K3Ag2PdCl9 [P-3m1] by r2SCAN+rVV10 → worst-axis ρ0λ 88.7 ×10⁻¹⁶ Ω m²
La3Pd2Sb4 [C2/m] by r2SCAN+rVV10 → worst-axis ρ0λ 47.7 ×10⁻¹⁶ Ω m²
Ca2PdPt3Zn4 [P-4m2] by r²SCAN → worst-axis ρ0λ 24.0 ×10⁻¹⁶ Ω m²
Ca3Cu2Ga2 [Pbcm] by r²SCAN → worst-axis ρ0λ 56.1 ×10⁻¹⁶ Ω m²
TaNi6Zn5 [Cmmm] by r²SCAN → worst-axis ρ0λ 48.5 ×10⁻¹⁶ Ω m²
ordered Sr0.5Ca0.5Ga2 [Immm] by r²SCAN → worst-axis ρ0λ 28.2 ×10⁻¹⁶ Ω m²
TiTaCo [Fddd] by r²SCAN → worst-axis ρ0λ 19.0 ×10⁻¹⁶ Ω m², spin polarisation of the current 11 %
Ti2NbAuC [P4/mmm] by r²SCAN → worst-axis ρ0λ 19.1 ×10⁻¹⁶ Ω m², spin polarisation of the current -16 %
PdPt2Cu [R-3m] by r²SCAN → worst-axis ρ0λ 11.9 ×10⁻¹⁶ Ω m², spin polarisation of the current -3 %
V4WMn5 [P4/mmm] by r²SCAN → worst-axis ρ0λ 15.3 ×10⁻¹⁶ Ω m², spin polarisation of the current 31 %
UPdPt6 [P4/mmm] by r²SCAN → worst-axis ρ0λ 15.4 ×10⁻¹⁶ Ω m²
HfCuGa [P-6m2] by r²SCAN → worst-axis ρ0λ 54.8 ×10⁻¹⁶ Ω m²
LaZr2Zn [P4mm] by r²SCAN → worst-axis ρ0λ 24.0 ×10⁻¹⁶ Ω m²
Sc2In3 [Fdd2] by r²SCAN → worst-axis ρ0λ 26.6 ×10⁻¹⁶ Ω m²
Y2Fe5B4 [Fmmm] by r²SCAN → worst-axis ρ0λ 38.2 ×10⁻¹⁶ Ω m², spin polarisation of the current 4 %
LaIr2B2N [I4/mmm] by r²SCAN → worst-axis ρ0λ 26.5 ×10⁻¹⁶ Ω m²
ordered BaIn1.5Ga0.5Al2 [P-4m2] by r²SCAN → worst-axis ρ0λ 77.4 ×10⁻¹⁶ Ω m²
Li3Ce3MnSe8 [R-3m] by r²SCAN → worst-axis ρ0λ 117 ×10⁻¹⁶ Ω m², spin polarisation of the current 100 %
SrAgGe2 [P21/m] by r²SCAN → worst-axis ρ0λ 78.3 ×10⁻¹⁶ Ω m²
Ta2MoCo9 [P4/mmm] by r²SCAN → worst-axis ρ0λ 22.6 ×10⁻¹⁶ Ω m², spin polarisation of the current -29 %
HfPd2Pt [Cmcm] by r²SCAN → worst-axis ρ0λ 44.5 ×10⁻¹⁶ Ω m²
Ca2Pd4AuGa3 [P-4m2] by r²SCAN → worst-axis ρ0λ 16.1 ×10⁻¹⁶ Ω m²
Sr2RhZn3 [Pmm2] by r²SCAN → worst-axis ρ0λ 20.6 ×10⁻¹⁶ Ω m²
SrMg4Pd [Pmma] by r²SCAN → worst-axis ρ0λ 21.1 ×10⁻¹⁶ Ω m²
Ca2Ga [P-62m] by r²SCAN → worst-axis ρ0λ 76.2 ×10⁻¹⁶ Ω m²
Sr2Pd4InBi3 [P-4m2] by r2SCAN+rVV10 → worst-axis ρ0λ 30.3 ×10⁻¹⁶ Ω m²
Y2CrPt3Ge4 [P-4m2] by r²SCAN → worst-axis ρ0λ 93.9 ×10⁻¹⁶ Ω m²
Ni14IrGa [Amm2] by r²SCAN → worst-axis ρ0λ 11.8 ×10⁻¹⁶ Ω m², spin polarisation of the current 42 %
CsRbReS4 [P2_1/m] by r2SCAN+rVV10 → worst-axis ρ0λ 210 ×10⁻¹⁶ Ω m², spin polarisation of the current 100 %
NiPtZn6 [Fmmm] by r²SCAN → worst-axis ρ0λ 11.7 ×10⁻¹⁶ Ω m²
ZrTi2Pd9 [P4/mmm] by r²SCAN → worst-axis ρ0λ 52.0 ×10⁻¹⁶ Ω m²
Y5Al2Sb [I4/mcm] by r²SCAN → worst-axis ρ0λ 32.7 ×10⁻¹⁶ Ω m², spin polarisation of the current 27 %